Simulation summary

ordered Mg0.5Zn0.5O in P3m1; rigid-ion Morse (force field); mean atomic volume: 11.8 A^3/atom
Y2BeB3 in Pmm2; r²SCAN; mean atomic volume: 13.2 A^3/atom